Calculated properties

r²SCAN run on NbRuSi (P-62m, #189) finished: unit cell volume = 132.3 Å³, number of atoms in the cell = 9
PBE run on CsAg2As (R-3m, #166) finished: volume of the conventional unit cell (hexagonal axes) = 379.4 Å³, number of formula units Z = 3